DFT results

1. Ti₃Nb₂In in P4/mmm: r²SCAN magnetic moment per atom 0.0 μB per atom
2. Ti₂FePdSb₂ in I4̄2d: r²SCAN zz component of the Ti electric-field-gradient tensor in its principal axis system -1.74 ×10²¹ V/m², EFG asymmetry (Ti) 0.82, absolute value of eQV_zz/h at the titanium nucleus 10.4 MHz, position of the highest-frequency peak in the titanium NQR spectrum 2.06 MHz, zz component of the Fe electric-field-gradient tensor in its principal axis system 0.50 ×10²¹ V/m², EFG asymmetry (Fe) 0.00
3. Ga2AlPS3 in Cm: PBEsol (remark: doubtful) effective mass of electrons 0.30 m_0
4. Ca2PtAl3 in P63/mmc: r²SCAN elastic stiffness constant C11 147 GPa, elastic stiffness constant C12 35.5 GPa, elastic stiffness constant C13 49.9 GPa, elastic stiffness constant C33 177 GPa, elastic stiffness constant C44 60.7 GPa
5. CaAg₂MnBr₆ in R3̄: HSE06 largest absolute integrated magnetization in any Mn atomic sphere 4.58 μB
6. Ti₆Pt₇Ga₁₆ in Fm3̄m: r²SCAN color coordinate L* 80, color coordinate a* 0.00, b* 4, CIELAB chroma C* 4
7. amorphous Y2O3, C on Y's site, mean over sites: HSE06 (remark: this method missed its lab check; a learned potential made the glass) E_vert(0→+1) referenced to the valence band maximum 1.10 eV, vertical CTL (0 → +1) depth from the CBM 4.05 eV, E_vert(-1→0) referenced to the valence band maximum 0.40 eV, vertical CTL (-1 → 0) depth from the CBM 4.76 eV
8. Li5TlO4 in P42/nmc, Tl on Li's site, site 8f at 0.12 0.88 0.25: r²SCAN with HSE06 band edges (remark: further charges may be stable) (2+/+) defect level above the top of the valence band 2.11 eV, (2+/+) defect level below the bottom of the conduction band 1.19 eV, (+/0) defect level above the top of the valence band 2.34 eV, (+/0) defect level below the bottom of the conduction band 0.96 eV
9. Ta₂Nb₂CN in P3m1, +2% biaxial strain in the (0001) plane, other dimensions held: PET-MAD-S 1.6 (machine-learned potential) (remark: without LO-TO splitting) highest-frequency Γ mode without LO–TO splitting 584 cm^-1
10. Li₂AsHS₄ in Pmn2₁: r²SCAN calculated direct gap E_g^dir 2.27 eV
11. YBiO₃ in R3c, Alᵢ: the study of a defect (r²SCAN, against HSE06's band edges) ΔH_f of the defect at E_F = E_VBM + E_g/2 in its most favorable growth limit 3.39 eV, formation energy of the interstitial with the Fermi level at midgap, referenced to the pure element -1.81 eV
12. half-Heusler HfIrAs in F-43m: MACE-MPA-0 (machine-learned potential) lowest optical phonon frequency at Γ (imaginary shown as negative) 153.7 cm^-1